formula	symmetry	system	theory	remark	net moment [μB per atom]
SrRhSbO₆	P312, trigonal	-	DFT-r2SCAN	-	0.00
Ti₂TcO₆	Pnnm, orthorhombic	-	DFT-HSE06	-	0.00
V5ZnAl4	P4/mmm	-	DFT-r2SCAN	-	0.00
HfNb3Cr8	P3m1	-	DFT-r2SCAN	-	0.01
SrErAl₃SiO₃N₄	P6₃mc, hexagonal	-	r2SCANh	4f moments left out	0.00
MnRhNiAl(110) slab	F-43m, cubic	6.2-Å-thick slab	DFT-PBEsol	-	1.09
ScFe₂Ga₂C	P4/mmm, tetragonal	-	DFT-r2SCAN	-	0.00
ScZr₅In₂	Pbam, orthorhombic	-	DFT-r2SCAN	-	0.00
BaInOsO₆	P312, trigonal	-	DFT-r2SCAN	-	0.00
Cu₂FeAlO₄	Pmn2₁, orthorhombic	-	r2SCAN+U	the magnetic order is undecided	0.62
Hf₂MnAl₃	P6₃/mmc, hexagonal	-	DFT-r2SCAN	-	0.00
La₂Mg₄CoIr	Amm2, orthorhombic	-	DFT-r2SCAN	-	0.00
Ca₃ScAlSb₄	R3c, rhombohedral	-	r2SCAN+rVV10	-	0.00
Ba4GeTe2	I-42d	-	r2SCAN+rVV10	-	0.00
La₂Rh₃IrAs₄	P-4m2, tetragonal	-	DFT-r2SCAN	-	0.05
Zr₂Mn	C2/m, monoclinic	-	DFT-r2SCAN	-	0.00